Simulation summary

According to DFT (LDA), HfTiMoPd (P4mm, tetragonal) has a unit-cell volume (4 atoms) of 63.96 Å³ and a volume per atom of 15.99 Å³. At the DFT-r2SCAN level, Sn₃SiGe₄ (P3m1, trigonal) shows a unit-cell volume of 215.0 Å³, a number of atoms in the cell of 8 and a volume per atom of 26.88 Å³. According to HISS, RbCl2 (C2/m) has a unit-cell volume (12 atoms) of 449.1 Å³. According to DFT (LDA), CdI2-type silicon(IV) sulfide has a unit-cell volume of 51.75 Å³ and a number of formula units Z of 1.